With r2SCAN+U+rVV10, we obtain for Sn2CrBaF8 in P-1 (at 300 kelvin) a lattice thermal conductivity within one 100 nm grain (a) of 1.4 W/(m K), a lattice thermal conductivity within one 100 nm grain (b) of 1.1 W/(m K) and a lattice thermal conductivity within one 100 nm grain (c) of 1.2 W/(m K).
With r2SCAN+U, we obtain for CoZnSrF6 in P-31c (at 300 kelvin) a lattice thermal conductivity within one 100 nm grain (a) of 2.9 W/(m K), a lattice thermal conductivity within one 100 nm grain (b) of 2.9 W/(m K) and a lattice thermal conductivity within one 100 nm grain (c) of 2.3 W/(m K).
Calculations on orthorhombic calcium chloride in Pnnm (at 300 kelvin) with r2SCAN+rVV10 yield a lattice thermal conductivity within one 100 nm grain (a) of 2.0 W/(m K), a lattice thermal conductivity within one 100 nm grain (b) of 2.3 W/(m K) and a lattice thermal conductivity within one 100 nm grain (c) of 2.4 W/(m K).
With r2SCAN+U, we obtain for CrMnGeO6 in P4_2nm (at 300 kelvin) a lattice thermal conductivity within one 100 nm grain (a) of 14 W/(m K), a lattice thermal conductivity within one 100 nm grain (b) of 14 W/(m K) and a lattice thermal conductivity within one 100 nm grain (c) of 16 W/(m K).
With r2SCAN, we obtain for YbCaH2Cl2 in P4mm (at 300 kelvin) a lattice thermal conductivity within one 100 nm grain (a) of 2.8 W/(m K), a lattice thermal conductivity within one 100 nm grain (b) of 2.8 W/(m K) and a lattice thermal conductivity within one 100 nm grain (c) of 0.86 W/(m K).
Calculations on Sr5Si2N6 in C2/c (at 600 K) with r2SCAN yield a lattice thermal conductivity within one 100 nm grain (a) of 1.1 W/(m K), a lattice thermal conductivity within one 100 nm grain (b) of 0.97 W/(m K) and a lattice thermal conductivity within one 100 nm grain (c) of 1.0 W/(m K).
Calculations on thallium(I) orthoborate in P6_3/m (at 300 kelvin) with r2SCAN yield a lattice thermal conductivity within one 100 nm grain (a) of 0.66 W/(m K) and a lattice thermal conductivity within one 100 nm grain (b) of 0.66 W/(m K).
Calculations on rutile zinc fluoride (at 300 kelvin) with r2SCAN yield a lattice thermal conductivity within one 100 nm grain (a) of 5.6 W/(m K), a lattice thermal conductivity within one 100 nm grain (b) of 5.6 W/(m K) and a lattice thermal conductivity within one 100 nm grain (c) of 7.5 W/(m K).